1. orthorhombic VO$_2$F (space group Pmm2, orthorhombic): r²SCAN+U magnetic moment 0.00 μB per formula unit
2. orthorhombic CoRhNiAg (space group Cmm2, orthorhombic): optPBE-vdW (remark: another spin order may be lower) net magnetic moment 2.93 μB/formula unit